First-principles data

r2SCAN+U gives Li3Ni4SbO8 (C2/m) a unit cell volume of 299.8 Å³ and a number of atoms in the cell of 32. r²SCAN predicts that Cd3HgZn2Se6 (P1) has a unit cell volume of 320.9 Å³ and a number of atoms in the cell of 12. GGA-PBEsol gives Ti3InO (Cmcm) a cell volume V of 291.2 Å³ and a number of atoms in the cell of 20. r²SCAN gives TaV4P5 (P-6m2) a cell volume V of 138.3 Å³, a number of atoms in the cell of 10 and a volume per atom of 13.83 Å³. r²SCAN predicts that CsScBr3 (P63/mmc) has a unit cell volume of 332.5 Å³, a number of atoms in the cell of 10 and a volume per atom of 33.25 Å³. r²SCAN gives Tm3Ir2Cd (P4/mmm) a unit-cell volume of 124.9 Å³, a number of formula units Z of 1 and a volume per atom of 20.82 Å³. r²SCAN predicts that MgBeSiO4 (Pnma) has a conventional cell volume of 272.7 Å³, a number of formula units Z of 4 and a volume per atom of 9.740 Å³. GGA-PBEsol gives LaCdGa2Al4 (P4/mmm) a unit cell volume of 161.6 Å³ and a number of formula units Z of 1. r2SCAN+rVV10 predicts that ZnIn6SiAs2Se9 (P3m1) has a volume of the unit cell of 578.7 Å³ and a number of atoms in the cell of 19. r2SCAN+U predicts that orthorhombic BiCrO3 has a conventional cell volume (Z = 4) of 233.2 Å³. r²SCAN gives Sc3Al (P4/mmm) a cell volume (Z = 1) of 89.56 Å³. r²SCAN predicts that BaPt3 (R-3m) has a unit cell volume (hexagonal axes) of 295.4 Å³, a number of atoms in the cell of 12 and a volume per atom of 24.62 Å³. GGA-PBEsol predicts that Rh2Cu (P2/m) has a unit-cell volume of 77.72 Å³ and a number of atoms in the cell of 6. GGA-PBE predicts that orthorhombic perovskite TbScO3 has a unit cell volume (Z = 4) of 251.6 Å³. GGA-PBEsol gives MgCd2BeSSe3 (Pm) a unit cell volume (Z = 1) of 189.2 Å³. SevenNet-0 (machine-learned potential) gives TiO2 (I-42d) a unit-cell volume of 297.1 Å³ and a number of atoms in the cell of 12. r²SCAN gives Hf2ZnSb (P21/m) a cell volume of 159.9 Å³ and a number of atoms in the cell of 8. r²SCAN gives Hg5Te4S (R3m) a unit cell volume (hexagonal axes) of 1004 Å³ and a number of formula units Z of 3. r2SCAN+U predicts that Cu3Mn2O8 (P-1) has a conventional cell volume (Z = 1) of 149.6 Å³ and a volume per atom of 11.51 Å³. LDA gives LiBiSe2 (R-3m) a volume of the conventional unit cell (hexagonal axes) of 272.3 Å³ and a number of atoms in the cell of 12. GGA-PBEsol gives Cd2Zn3S3Te2 (R3m) a cell volume V (hexagonal axes) of 742.9 Å³, a number of formula units Z of 3 and a volume per atom of 24.76 Å³. GGA-PBEsol gives IrCo2RuSi4 (Pmmm) a unit-cell volume (Z = 1) of 94.06 Å³ and a volume per atom of 11.76 Å³. GGA-PBEsol gives BaSr3S4 (P4/mmm) a volume of the unit cell (8 atoms) of 224.0 Å³ and a volume per atom of 28.00 Å³. r²SCAN predicts that SrGaAlSe4 (P4/nbm) has a volume of the conventional unit cell (Z = 2) of 379.6 Å³. GGA-PBEsol gives CsTaOBr3Cl (P1) a unit cell volume of 200.9 Å³ and a number of formula units Z of 1. r²SCAN predicts that Mo3N4 (P321) has a unit cell volume of 223.4 Å³ and a number of atoms in the cell of 21. HSE predicts that GeSiO4 (I-4) has a cell volume (12 atoms) of 188.4 Å³. r2SCAN+rVV10 predicts that Ba3PN (P63/mmc) has a volume of the conventional unit cell (Z = 2) of 289.0 Å³ and a volume per atom of 28.90 Å³. HSE gives AgAuSiSSe2 (P21) (remark: doubtful: the cells may differ in a second way, such as a distortion that only some of them made, so their differences needn't come from the stated change) a volume of the unit cell (Z = 2) of 341.1 Å³. PET-OMat-S (machine-learned potential) gives HfTiIr2 (Imma) a volume of the unit cell of 262.0 Å³ and a number of atoms in the cell of 16. LDA gives Ga2AlAs3 (P3m1) a volume of the conventional unit cell of 134.1 Å³, a number of atoms in the cell of 6 and a volume per atom of 22.35 Å³. r²SCAN gives SrCa3Ge2O8 (Amm2) a conventional cell volume of 337.6 Å³, a number of formula units Z of 2 and a volume per atom of 12.06 Å³.